First-principles data

| crystal | symmetry | method | bulk modulus at 300 K (Reuss average, r2SCAN+U) [GPa] |
|---|---|---|---|
| Mg2CoV2O8 (magnesium cobalt vanadium oxide) | Cmce | r²SCAN+U, Reuss's bound at 300 K | 119.1 |